Calculated properties

TaMo<sub>2</sub>S<sub>5</sub>Se in #156 was studied in HSE06+D3(BJ), where its unit cell volume equals 156.3 Å³ and its number of atoms in the cell equals 9.
Within r2SCAN, V<sub>3</sub>Cr<sub>2</sub>Ni in #123 is found to have a unit cell volume of 75.18 Å³ and a number of formula units Z of 1.